DFT results

Compound; Symmetry; Theory; Remark; Magnetic moment [μB/formula unit]
CoNiIr; P3m1; GGA-PBEsol; another spin order may be lower; 2.47
GaZnLaSrSbAsO2; No. 160; r2SCAN+rVV10; -; 0.00
Ni11Fe4Mn; No. 8; AM05; another spin order may be lower; 20.89
Cu5Cr2O18P4; No. 12; r2SCAN+U; -; 1.00
VTaF6; No. 166; r2SCAN+U; -; 2.0
MgGa2SnN4; Pc; r2SCANh; -; 0.00
VZr3Ba4O12; No. 123; r²SCAN; another spin order may be lower; 1.0
Cr3Li2SbO8; No. 186; r2SCAN+U; -; 0.00
Nd3IrSi2; Pnma; r²SCAN; 4f moments left out; 0.00
ScNiBa2AsO3; No. 129; r²SCAN; -; 0.00
SrSO4; No. 88; HSE; -; 0.00
Nb8Cu2O21; No. 12; HSE; -; 0.00
BiMgNa; No. 186; r²SCAN; -; 0.00
VFe2Ge; I4/mmm; OFR2; another spin order may be lower; 0.93
CrGeO4; No. 109; LAK; -; 2.00
VZnSm2O6; No. 123; LAK; another spin order may be lower; 11.02
Tc3Pd; P63/mmc; r²SCAN; -; 0.00
LaCu4F12; Immm; r²SCAN; -; 0.00
AlMgSbTe; No. 156; r2SCAN+rVV10; -; 0.00
Re3GaN6; No. 182; r²SCAN; -; 0.00
WAl2O6; No. 162; r2SCAN+U; -; 0.00
Ga2Mn2BaO6; No. 121; r²SCAN; -; 0.00
TaAl2Ga6NaN10; No. 160; r²SCAN; -; 0.00
Ni2Fe3; No. 123; vdW-DF-cx; -; 8.46